Calculated properties

Calculations on Pt on Ta's site in amorphous Ta2O5 (mean over sites) with DFT-HSE06 (remark: this method missed its lab check; a learned potential made the glass) yield a vertical defect level above E_v, charge state -2 to -3 of 4.08 eV, an E_c − E_vert(-2→-3) of 0.80 eV, a vertical defect level above E_v, charge state -3 to -2 of 1.72 eV, an E_c − E_vert(-3→-2) of 3.16 eV, a vertical defect level above E_v, charge state -4 to -3 of 2.36 eV and an E_c − E_vert(-4→-3) of 2.53 eV.
Calculations on a Na-on-Zn substitution (NaZn) in melt-quenched amorphous InGaZnO4 (average over sites) with DFT-HSE06 (remark: this method missed its lab check; a learned potential made the glass; only 1 of 6 sites gave a value) yield a vertical defect level above E_v, charge state -1 to 0 of 0.13 eV and an E_c − E_vert(-1→0) of 2.63 eV.